Simulation summary

formula	space group	theory	remark	magnetic moment [μB per formula unit]
As2BaO6	Fd-3m, #227	DFT-r2SCAN	-	0.00
LiPbPtY	F-43m, #216	DFT-r2SCAN	-	0.00
O7Pb2Ta2	Ima2, #46	DFT-HSE06	-	0.00
Sr2La2V4O11	P1	DFT-r2SCAN	-	0.00
Cl6PtW	P-3, #147	r2SCAN+rVV10	the magnetic order is undecided	0.36
NiAs-type MnSe	-	DFT-HSE06	-	0.00
CoMn4Ni3	Im-3m, #229	rMS-RPBEl	-	18.84
CuI4K	Cmcm, #63	r2SCAN+rVV10	-	0.00
LaNiSb3	I4mm, #107	DFT-r2SCAN	-	0.00
Ge8STe7	R3m, #160	r2SCAN+rVV10	-	0.00
Cs3O4Ta	I-42m, #121	DFT-r2SCAN	-	0.00
AsO4Pd	Cm, #8	DFT-r2SCAN	-	0.00
Fe2O6Sr	P-31m, #162	r2SCAN+U	-	0.00
Bi2O6W	Aea2, #41	DFT-HSE06	-	0.00
AuC4Rh5	P-3m1, #164	DFT-r2SCAN	-	0.00
BHf	Cmcm, #63	DFT-r2SCAN	-	0.00